Calculated properties

Compound	Symmetry	Theory	Result
AuRhO2	R-3m, rhombohedral	BLYP	unit cell volume (hexagonal axes, Z = 3) 165.5 Å³
Y4ZnGa3	Im-3m, cubic	r2SCAN	volume of the conventional unit cell (16 atoms) 362.1 Å³; volume per atom 22.63 Å³
HgZnTe2	R3m, rhombohedral	PET-MAD-S 1.6+D3(BJ) (machine-learned potential)	volume of the unit cell (hexagonal axes) 375.4 Å³; number of atoms in the cell 12
filled skutterudite CeFe4P12	Im-3	vdW-DF3-opt2	cell volume V (34 atoms) 468.2 Å³
CsLi2TlSiO4	Ima2, orthorhombic	PBEsol	cell volume V (Z = 4) 522.4 Å³
PtAgCuAl	P4_2/mmc, tetragonal	SevenNet-0 (machine-learned potential)	unit cell volume 116.5 Å³; number of atoms in the cell 8
Ge3Sn3N8	Pm	MACE-MPA-0 (machine-learned potential)	unit cell volume 207.5 Å³; number of formula units Z 1
Ag5Pd3Al	Imm2, orthorhombic	MACE-MPA-0 (machine-learned potential)	conventional cell volume 298.5 Å³; number of atoms in the cell 18; volume per atom 16.58 Å³
galena (PbS)	-	PBE	volume of the conventional unit cell (Z = 4) 216.9 Å³
Ta6Nb	R-3	HSEsol	cell volume (hexagonal axes, Z = 3) 371.8 Å³
Ti3TaCo4	P4/mmm, tetragonal	PBEsol	cell volume (8 atoms) 102.4 Å³; volume per atom 12.80 Å³
Cd3SbI3	Pm	PET-OMat-S (machine-learned potential)	cell volume (7 atoms) 306.6 Å³
Cs2AgCoI5Cl	Cm	r2SCAN	unit-cell volume 773.3 Å³; number of formula units Z 2
Mg2Cd3HgTe6	Cm	MACE-MPA-0 (machine-learned potential)	conventional cell volume (24 atoms) 868.8 Å³
Mn2Cu3Ge	P63/mmc	r2SCAN	volume of the unit cell (Z = 2) 160.8 Å³
YAsOSe2	C2/c, monoclinic	r2SCAN	unit cell volume 882.0 Å³; number of atoms in the cell 40; volume per atom 22.05 Å³